Task: estimate the dielectric-dependent PBE0 result for an a-Zr<sub>0.7</sub>Nb<sub>0.3</sub>O<sub>1.31</sub>N<sub>0.56</sub> gate dielectric on 4H-SiC (remark: a learned potential made the glass).
Answer: calculated insulator gap 3.420 eV

Task: estimate the dielectric-dependent PBE0 result for an a-Ga<sub>0.9</sub>Ca<sub>0.1</sub>O<sub>1.45</sub> gate dielectric on GaN (remark: a learned potential made the glass).
Answer: calculated insulator gap 4.862 eV

Task: estimate the dielectric-dependent PBE0 result for an a-Dy<sub>0.9</sub>Al<sub>0.1</sub>O<sub>0.91</sub>N<sub>0.39</sub> gate dielectric on GaN (remark: a learned potential made the glass; 4f levels left out).
Answer: calculated insulator gap 3.494 eV

Task: estimate the dielectric-dependent PBE0 result for an a-Zr<sub>0.6</sub>Y<sub>0.4</sub>O<sub>1.8</sub> gate dielectric on GaN (remark: a learned potential made the glass).
Answer: calculated insulator gap 5.69 eV

Task: estimate the dielectric-dependent PBE0 result for an a-Ga<sub>0.8</sub>Si<sub>0.2</sub>O<sub>1.6</sub> gate dielectric on GaN (remark: a learned potential made the glass).
Answer: calculated insulator gap 5.642 eV

Task: estimate the dielectric-dependent PBE0 result for amorphous Ba0.7Sr0.3O1 on GaN (remark: a learned potential made the glass).
Answer: calculated insulator gap 3.627 eV

Q: What does dielectric-dependent PBE0 give for amorphous Sc0.6Sn0.4O1.7 on GaN (remark: a learned potential made the glass)?
A: The calculated insulator gap is 4.645 eV.

Q: What does dielectric-dependent PBE0 give for an a-Sc<sub>0.7</sub>Al<sub>0.3</sub>O<sub>1.5</sub> gate dielectric on Si (remark: a learned potential made the glass; this method failed its lab check)?
A: The calculated insulator gap is 6.298 eV.

Task: estimate the dielectric-dependent PBE0 result for an a-Al<sub>2</sub>Ti<sub>2</sub>O<sub>7</sub> gate dielectric on GaN (remark: a learned potential made the glass).
Answer: calculated insulator gap 5.569 eV

Q: What does dielectric-dependent PBE0 give for amorphous B0.9Hf0.1O1.55 on Si (remark: a learned potential made the glass; this method failed its lab check)?
A: The calculated insulator gap is 9.469 eV.

Q: What does dielectric-dependent PBE0 give for an a-P<sub>2</sub>Si<sub>2</sub>O<sub>9</sub> gate dielectric on Ge (remark: a learned potential made the glass; this method failed its lab check)?
A: The calculated insulator gap is 9.203 eV.

Q: What does dielectric-dependent PBE0 give for an a-B<sub>0.6</sub>Ta<sub>0.4</sub>O<sub>1.9</sub> gate dielectric on 4H-SiC (remark: a learned potential made the glass)?
A: The calculated insulator gap is 6.771 eV.